Within r2SCAN+rVV10, Bi3MgBa2 in Pnma is found to have a mean Bader charge (Ba) of 1.26 e, a mean Bader charge (Mg) of 1.46 e and a mean Bader charge (Bi) of -1.32 e.
Within r2SCAN meta-GGA, GaBaON in Pca21 is found to have a mean Bader charge (Ba) of 1.50 e, a mean Bader charge (Ga) of 1.64 e, a mean Bader charge (O) of -1.44 e and a mean Bader charge (N) of -1.70 e.
Within r2SCAN+rVV10, Ba3TiS5 in I4/mcm is found to have a mean Bader charge (Ba) of 1.49 e, a mean Bader charge (Ti) of 1.77 e and a mean Bader charge (S) of -1.25 e.
Within r2SCAN meta-GGA, Ba2Cu3AlGe4 in P-4m2 is found to have a mean Bader charge (Ba) of 1.22 e, a mean Bader charge (Cu) of -0.20 e, a mean Bader charge (Al) of 1.50 e and a mean Bader charge (Ge) of -0.84 e.
Within r2SCAN meta-GGA, PaYGe2O8 in I-4m2 is found to have a mean Bader charge (Y) of 2.32 e, a mean Bader charge (Pa) of 3.12 e, a mean Bader charge (Ge) of 2.47 e and a mean Bader charge (O) of -1.30 e.
Within r2SCAN meta-GGA, Cu2LaAs2O4Te2 in C2/m is found to have a mean Bader charge (La) of 2.26 e, a mean Bader charge (Cu) of 0.25 e, a mean Bader charge (As) of 1.51 e, a mean Bader charge (O) of -1.27 e and a mean Bader charge (Te) of -0.34 e.
Bi5Rh2 in C2/c was studied in r2SCAN+rVV10, where its mean Bader charge (Rh) equals -0.60 e and its mean Bader charge (Bi) equals 0.24 e.
C7H6Cl2OS in P212121 was studied in r2SCAN+rVV10, where its mean Bader charge (C) equals -0.03 e, its mean Bader charge (H) equals 0.11 e, its mean Bader charge (O) equals -1.34 e, its mean Bader charge (S) equals 1.38 e and its mean Bader charge (Cl) equals -0.25 e.
Within r2SCAN+rVV10, Sr6Se5 in C2/m is found to have a mean Bader charge (Sr) of 1.43 e and a mean Bader charge (Se) of -1.54 e.
Within r2SCAN meta-GGA, AlLu in Pbcm is found to have a mean Bader charge (Lu) of 1.23 e and a mean Bader charge (Al) of -1.23 e.
Within r2SCAN meta-GGA, pentlandite-type RhCo8S8 is found to have a mean Bader charge (Co) of 0.52 e, a mean Bader charge (Rh) of 0.49 e and a mean Bader charge (S) of -0.58 e.
Ce2Zn17 in P63/mmc was studied in r2SCAN meta-GGA, where its mean Bader charge (Ce) equals 1.37 e and its mean Bader charge (Zn) equals -0.16 e.
AlInZn2Sr in I4mm was studied in r2SCAN meta-GGA, where its mean Bader charge (Sr) equals 1.36 e, its mean Bader charge (Zn) equals -0.57 e, its mean Bader charge (In) equals -0.70 e and its mean Bader charge (Al) equals 0.48 e.
C9H6N2O5 in P-1 was studied in r2SCAN+rVV10, where its mean Bader charge (C) equals 0.79 e, its mean Bader charge (H) equals 0.25 e, its mean Bader charge (O) equals -1.18 e and its mean Bader charge (N) equals -1.33 e.
IrCo5 in C2/m was studied in r2SCAN meta-GGA, where its mean Bader charge (Co) equals 0.16 e and its mean Bader charge (Ir) equals -0.78 e.
Within r2SCAN+rVV10, SnZrK2Te4 in P2/m is found to have a mean Bader charge (K) of 0.78 e, a mean Bader charge (Zr) of 1.81 e, a mean Bader charge (Sn) of 0.78 e and a mean Bader charge (Te) of -1.04 e.